Computed values

Task: estimate the r2SCAN result for η-Fe2W4C.
Answer: d_NN(W–C) 2.14 Å and d_NN(W–Fe) 2.46 Å

Task: estimate the r2SCAN result for Rb2GeSi3O9 (P6_3/m, #176).
Answer: d_NN(Si–O) 1.60 Å, d_NN(Ge–O) 1.88 Å and d_NN(Rb–O) 2.91 Å

Q: What does r2SCAN give for Zn4Mn (C2/m, #12)?
A: The minimum Zn–Zn interatomic distance is 2.58 Å and the d_NN(Mn–Zn) is 2.66 Å.

Task: estimate the r2SCAN result for NiIr3 (I4/mmm).
Answer: d_NN(Ni–Ir) 2.65 Å and minimum Ir–Ir interatomic distance 2.66 Å

Task: estimate the r2SCAN result for Mg2SeS (R-3m, #166).
Answer: d_NN(Mg–S) 2.64 Å and d_NN(Mg–Se) 2.70 Å

Task: estimate the r2SCAN result for CaPd4Ga2Al (R-3m).
Answer: d_NN(Pd–Al) 2.41 Å, d_NN(Pd–Ga) 2.54 Å and d_NN(Ca–Pd) 3.06 Å

Task: estimate the r2SCAN result for strontium fluorosilicate (Fm-3m, #225).
Answer: d_NN(Si–F) 1.69 Å and d_NN(Sr–F) 2.41 Å

Q: What does r2SCAN+rVV10 give for CdBaSiSe4 (Ama2, #40)?
A: The d_NN(Si–Se) is 2.25 Å, the d_NN(Cd–Se) is 2.57 Å and the d_NN(Ba–Se) is 3.31 Å.

Task: estimate the r2SCAN result for Ca3Ag2Al (P4/mmm).
Answer: d_NN(Ca–Ag) 3.17 Å and d_NN(Ca–Al) 3.25 Å

Task: estimate the r2SCAN result for Sc3Y2S6 (C2/m, #12).
Answer: d_NN(Sc–S) 2.59 Å and d_NN(Y–S) 2.71 Å

Q: What does r2SCAN give for Y4As3Se (I4/mmm, #139)?
A: The d_NN(Y–As) is 2.85 Å and the d_NN(Y–Se) is 2.90 Å.

Q: What does r2SCAN give for LuAP (I4/mcm, #140)?
A: The d_NN(Al–O) is 1.84 Å and the d_NN(Lu–O) is 2.28 Å.

Q: What does r2SCAN+rVV10 give for C7H7N2NdO8 (P-1, #2)?
A: The d_NN(O–H) is 0.98 Å, the d_NN(C–H) is 1.08 Å, the d_NN(C–O) is 1.24 Å, the d_NN(C–N) is 1.33 Å and the d_NN(Nd–O) is 2.45 Å.

Q: What does r2SCAN+rVV10 give for HgRb4Br7 (C2/m, #12)?
A: The d_NN(Hg–Br) is 2.51 Å, the minimum Br–Br interatomic distance is 2.93 Å and the d_NN(Rb–Br) is 3.27 Å.

Task: estimate the r2SCAN result for WScN3 (P2_1/m, #11).
Answer: d_NN(W–N) 1.79 Å and d_NN(Sc–N) 2.11 Å

Q: What does r2SCAN+rVV10 give for Ir2Te2BrCl (Pmm2, #25)?
A: The d_NN(Ir–Cl) is 2.50 Å, the d_NN(Ir–Te) is 2.57 Å and the d_NN(Ir–Br) is 2.58 Å.

Q: What does r2SCAN give for Al3PtFe2 (P4/mmm, #123)?
A: The d_NN(Fe–Al) is 2.51 Å and the d_NN(Pt–Al) is 2.65 Å.

Q: What does r2SCAN give for Bi5O2S5 (C2/m)?
A: The d_NN(Bi–O) is 2.34 Å and the d_NN(Bi–S) is 2.65 Å.

Q: What does r2SCAN give for Cr2NiTe4 (Fd-3m, #227)?
A: The d_NN(Ni–Te) is 2.47 Å and the d_NN(Cr–Te) is 2.73 Å.

Task: estimate the r2SCAN result for BiCm3Ru4O14 (C2).
Answer: d_NN(Ru–O) 1.98 Å, d_NN(Bi–O) 2.24 Å and minimum Cm–O interatomic distance 2.24 Å

Task: estimate the r2SCAN result for SnZrAg2 (P4/mmm, #123).
Answer: minimum Ag–Ag interatomic distance 2.93 Å and d_NN(Zr–Sn) 2.93 Å

Task: estimate the r2SCAN result for Tl3LiF4 (Pmn2_1, #31).
Answer: d_NN(Li–F) 1.85 Å and d_NN(Tl–F) 2.43 Å

Task: estimate the r2SCAN+rVV10 result for BeTmCsSe3 (P2_1/m, #11).
Answer: d_NN(Be–Se) 2.20 Å, d_NN(Tm–Se) 2.77 Å and d_NN(Cs–Se) 3.56 Å

Q: What does r2SCAN+rVV10 give for YAgP2S6 (P-31c)?
A: The d_NN(P–S) is 2.03 Å, the d_NN(Y–S) is 2.75 Å and the d_NN(Ag–S) is 2.80 Å.

Task: estimate the r2SCAN result for Zn12Au6Mn (R-3, #148).
Answer: d_NN(Au–Zn) 2.59 Å, minimum Zn–Zn interatomic distance 2.65 Å and d_NN(Mn–Zn) 2.68 Å

Task: estimate the r2SCAN result for WNb14Ta (Cmmm, #65).
Answer: d_NN(Nb–W) 2.81 Å, minimum Nb–Nb interatomic distance 2.84 Å and d_NN(Ta–Nb) 2.84 Å

Task: estimate the r2SCAN+rVV10 result for RhBa8P3Br4 (R-3m, #166).
Answer: d_NN(Ba–Rh) 3.10 Å, d_NN(Ba–P) 3.16 Å and d_NN(Ba–Br) 3.47 Å

Task: estimate the r2SCAN+rVV10 result for Y2La3Sb3 (P6_3/mcm, #193).
Answer: d_NN(La–Sb) 3.21 Å and minimum Y–Y interatomic distance 3.27 Å

Task: estimate the r2SCAN result for RhSbS3 (Pnma).
Answer: d_NN(Rh–S) 2.35 Å and d_NN(Sb–S) 2.53 Å

Q: What does r2SCAN give for CrTaZr (Imma, #74)?
A: The minimum Cr–Cr interatomic distance is 2.64 Å, the d_NN(Ta–Cr) is 2.68 Å and the d_NN(Zr–Cr) is 3.12 Å.

Q: What does r2SCAN+rVV10 give for Hg(PF6)Cl (C2)?
A: The d_NN(P–F) is 1.59 Å and the d_NN(Hg–Cl) is 2.41 Å.

Task: estimate the r2SCAN+rVV10 result for SnMnNiTe3 (Cmcm, #63).
Answer: d_NN(Ni–Te) 2.57 Å, d_NN(Ni–Sn) 2.58 Å and d_NN(Mn–Te) 2.73 Å